Simulation summary

| Compound | Symmetry | Theory | Result |
|---|---|---|---|
| Sn2Sc6S | P-3m1 | MACE-MPA-0 (machine-learned potential) | unit cell volume 199.7 Å³; number of atoms in the cell 9 |
| VZrHfN3 | P-6m2 | PBEsol | unit cell volume (12 atoms) 126.4 Å³ |
| NiHfTa2O8 | P2 | PBE | unit cell volume 141.2 Å³; number of atoms in the cell 12 |
| SrRb2Cl4 | Pbam | r²SCAN | unit cell volume (Z = 2) 482.9 Å³ |
| Be2Li3NaTe4 | Cm | HISS | unit cell volume 462.3 Å³; number of atoms in the cell 20 |
| Fe2USi2 | I4/mmm | SevenNet-0 (machine-learned potential) | unit cell volume 144.6 Å³; number of atoms in the cell 10 |
| AlNi2Nd2 | Immm | PBEsol | unit cell volume (Z = 2) 187.3 Å³ |
| arsenopyrite-type RuAsS | - | HSE06+D3 | unit cell volume 184.7 Å³; number of atoms in the cell 12 |
| L10 PtNi | P4/mmm | PET-OMat-S (machine-learned potential) | unit cell volume (Z = 1) 26.63 Å³ |
| Gd2Cs2SeS3 | P3m1 | r2SCAN+rVV10 | unit cell volume 240.1 Å³; number of formula units Z 1 |
| KGeP | R3m | SG4 | unit cell volume (hexagonal axes) 221.2 Å³; number of formula units Z 3; volume per atom 24.58 Å³ |
| Zn3MgS4 | Pm | PBEsol | unit cell volume 160.3 Å³; number of formula units Z 1; volume per atom 20.04 Å³ |
| GaCuSTe | I2_12_12_1 | r²SCAN | unit cell volume 363.8 Å³; number of formula units Z 4 |
| Zn3PtCa | Cmcm | r²SCAN | unit cell volume (20 atoms) 371.5 Å³ |
| Ti2CAs | R-3m | r²SCAN | unit cell volume (hexagonal axes) 160.7 Å³; number of atoms in the cell 12 |
| SnTiHfS6 | R-3 | r2SCAN+D3(BJ) | unit cell volume (hexagonal axes, 54 atoms) 1169 Å³ |
| HfMg14Ca | P4/mmm | r²SCAN | unit cell volume (16 atoms) 371.8 Å³ |
| ZnCN2 | R-3m | WC | unit cell volume (hexagonal axes, Z = 3) 125.2 Å³ |
| Pd2Ti | I4/mmm | PBEsol | unit cell volume (6 atoms) 89.46 Å³ |
| WLuN3 | P2_1/m | MS0 | unit cell volume 147.8 Å³; number of formula units Z 2 |
| MnI2·2H2O | Cm | r2SCAN+rVV10 | unit cell volume (18 atoms) 324.2 Å³ |
| Rh2Er4Ca3Po2 | Imm2 | r²SCAN | unit cell volume 621.7 Å³; number of atoms in the cell 22 |
| Fr2AsIBr4 | I4mm | HSE06 | unit cell volume 715.7 Å³; number of formula units Z 2 |
| Sc2S2Se | R3m | r2SCAN+D3(BJ) | unit cell volume (hexagonal axes, 15 atoms) 329.4 Å³ |